EuHf2O6Sr (Cmmm) by DFT-r2SCAN → magnetic moment 0.00 μB per formula unit
Fe2InMn (P4/mmm) by HISS (remark: doubtful: it relaxed to a cell whose proportions differ from the given one's by over 8%; another spin order may be lower) → magnetic moment per formula unit 10.03 μB
AuCs2F4 (P4/mmm) by DFT-r2SCAN → magnetic moment 0.00 μB per formula unit
CuGa2Si2 (P-3m1) by DFT-r2SCAN → magnetic moment 0.00 μB/formula unit
CrF4Tl (P4/mmm) by DFT-r2SCAN → net magnetic moment 0.00 μB per formula unit
Ba2CuF14Fe2 (C2/c) by r2SCAN+U → net moment per formula unit 7.00 μB
BiITe (F-43m) by r2SCAN+rVV10 → net magnetic moment 0.00 μB per formula unit
Br6HgNbRb2 (R-3m) by r2SCAN+rVV10 → magnetic moment 1.0 μB/formula unit
AlGaHf2 (I41md) by DFT-r2SCAN → net moment 0.00 μB/formula unit
Pu2ONBr (C2/m) by DFT-r2SCAN → total spin moment per formula unit 0.00 μB
GeNb2Ni3 (P63/mmc) by DFT-PBE → net moment per formula unit 2.02 μB
AlMn3Te6 (Pm) by DFT-r2SCAN → net moment 11.76 μB/formula unit
Pb2FeBiO6 (Fm-3m) by DFT (LDA) (remark: another spin order may be lower) → total magnetic moment 4.02 μB/formula unit
BeCaH4 (Cmcm) by DFT-r2SCAN → net moment 0.00 μB/formula unit
Al2CuNi (Fm-3m) by DFT-r2SCAN → total spin moment 0.00 μB/formula unit
Ag24ClF7S8 (R3) by DFT-r2SCAN → net magnetic moment 0.00 μB per formula unit
AgS2Yb (I41/amd) by DFT-r2SCAN → total spin moment 0.67 μB per formula unit
AgCdCuGaS4 (I-4) by DFT-r2SCAN (remark: the magnetic order is undecided) → net moment 0.7 μB/formula unit
B3Hf2HgSn (P-3m1) by DFT-r2SCAN → total magnetic moment 0.00 μB/formula unit
Au2Mn2Pd (C2/m) by DFT-r2SCAN → total magnetic moment per formula unit 0.00 μB
AgF (Pm-3m) by DFT-r2SCAN → net moment per formula unit 0.00 μB
AsO2 (C2/c) by r2SCANh → total spin moment 0.00 μB/formula unit
trigonal Bi2Ge2Te5 by rev-vdW-DF2 → magnetic moment 0.00 μB per formula unit
NiSnYb (Pnma) by DFT-r2SCAN → net magnetic moment 0.00 μB/formula unit